Simulation summary

At the r2SCAN+rVV10 level, a tin (101) contact to 1L platinum diselenide shows an ideal work of separation (unrelaxed) of 0.505 J/m2, an equilibrium interlayer distance d_eq of 2.74 Å, a work function Φ of the contact of 4.300 eV and a change in vacuum level upon adsorption of the 2D material of 0.524 eV. At the r2SCAN+D3(BJ) level, ZrSe₂I₂ (C2/m, No. 12) ((001) biaxial strain, ε = -1%) shows a lowest q = 0 optical phonon frequency ν_opt (minus sign if imaginary) of 47.45 1/cm. At the SCAN+rVV10 level, AlBN₂ (Cm, No. 8) ((010) biaxial strain, ε = -0.5%) shows an E_strain of 0.831 meV/atom and a mean in-plane stress σ_∥ (positive = tensile) of -2.731 GPa. At the r2SCAN+rVV10 shifted to the HSE06 gap level, C₂₂H₁₃BrO₃ (P-1, No. 2) shows a n_∞ of 1.97, a high-frequency dielectric constant of 3.89, a refractive index n (λ = 589 nm) of 2.19, a birefringence in the long-wavelength limit of 0.558, a refractive-index anisotropy at 589 nm of 0.935 and an optical absorption edge at 1 μm⁻¹ (direct transitions only) of 2.49 eV. According to r2SCAN+rVV10 shifted to the HSE06 gap, C15H10N2O2S (Cc) has an optical absorption edge at 1 μm⁻¹ (direct transitions only) of 4.26 eV, a computed absorption onset relative to the band gap of 0.47 eV, an optical absorption edge at 10 μm⁻¹ (direct transitions only) of 4.73 eV, a direct optical absorption coefficient α at λ = 589 nm of 0.00 per μm and a theoretical maximum power conversion efficiency of a 0.5 μm thick solar cell from direct absorption of 0.1 %. At the r2SCAN+U level, a substitutionally disordered alloy of Zn(Cr₀.₇₅Fe₀.₂₅)₂O₄ (Fd-3m, No. 227) shows an average magnitude of the local Cr spin moment (atomic spheres) of 2.43 Bohr magnetons and an average magnitude of the local Fe spin moment (atomic spheres) of 3.99 Bohr magnetons. According to HSE06, PdHgRbF₆ (C2, No. 5) has a computed E_g of 3.13 eV. According to MVS, a two-dimensional (2D) nanosheet of GaSe (2L, θ = 180°, Se aligned over a deeper Se atom) has a CBM depth below vacuum of 3.40 eV. According to r2SCAN, Au₈Ba₃ (Immm, No. 71) has a ρλ figure of merit along the worst transport axis of 54.4 ×10⁻¹⁶ Ω m². At the r2SCAN level, FeNi (Pmma) shows a volume-specific absorption cross-section σ_abs/V of a small sphere in H₂O (400–700 nm) of 12 μm²/μm³ and a volume-specific absorption cross-section σ_abs/V of a small sphere in H₂O (700–1350 nm) of 5.6 μm²/μm³. At the r2SCAN level, Al₃Cu₂Fe (Cmmm, No. 65) shows a ρλ figure of merit along the worst transport axis of 24.7 ×10⁻¹⁶ Ω m². At the r2SCAN level, Hf3CuC (Cmcm) shows a ħω_p of 2.86 eV, a r.m.s. Fermi speed of 3.70 ×10⁵ m/s, a ρ_0λ product of 23.1 ×10⁻¹⁶ Ω m², a smallest principal plasma frequency of 2.41 eV, an ω_p,max of 3.53 eV and an electrical resistivity times electron mean free path (ρ·λ) for transport along the best axis of 16.0 ×10⁻¹⁶ Ω m². According to r2SCAN with HSE06 band edges, nitrogen incorporated on the oxygen sublattice in RhSr₂SbO₆ (P2₁/c, No. 14) (Wyck. 4e, frac. coords [0.32, 0.01, 0.26]) (remark: further charges may be stable) has a ZPL energy for hole capture by the -1 charge state of 1.69 eV, a relaxation energy for hole capture in charge state -1 of 0.39 eV, an average phonon energy ⟨ħω⟩ for hole trapping at a defect of charge -1 of 54 meV, a lower limit on the Huang–Rhys factor for hole capture by a center of charge -1 of 7.2, a classical nonradiative hole-trapping barrier (defect charge -1 before capture) of 1.09 eV and a photoluminescence peak energy for radiative recombination of a valence-band hole with the defect in charge state -1 of 1.30 eV. According to r2SCAN+rVV10, rock-salt HoTe (Fm-3m) has a volume-specific absorption cross-section σ_abs/V of a small sphere in H₂O (400–700 nm) of 33 μm²/μm³ and a volume-specific absorption cross-section σ_abs/V of a small sphere in H₂O (700–1350 nm) of 12 μm²/μm³. According to r2SCAN, TbCoC2 (Amm2) (remark: 4f levels left out) has a computed E_g of 0.00 eV. According to PET-OMat-S+D3(BJ) (machine-learned potential), IO2F (Cc) has a lowest q = 0 optical phonon frequency ν_opt (minus sign if imaginary) of 83.29 1/cm.